First-principles data

lead titanium ruthenium oxide (Pb₂TiRuO₆) in P4/mmm / PBEsol+DMFT / γ 20.27 mJ/(mol K²)
silver copper oxide (AgCuO₂) in P2/m / r²SCAN / E_above_hull 46 meV atom⁻¹ / atomisation energy per atom 3.58 eV/atom / density of states at the Fermi level 0.23 per eV per atom / unrenormalized Sommerfeld coefficient γ_0 2.16 mJ/(mol K²) / calculated density 6.97 g/cm^3